DFT results

With r²SCAN+U, we obtain for KPuSn2Cl8 (space group P-1) a nearest neighbours (Sn–Cl) of 2.52 Å, a nearest neighbours (Pu–Cl) of 2.74 Å and a nearest neighbours (K–Cl) of 3.09 Å.

Calculations on Rh1 Sc1 Si2 (space group No. 62) with r2SCAN yield a nearest neighbours (Rh–Si) of 2.41 Å and a nearest neighbours (Sc–Si) of 2.76 Å.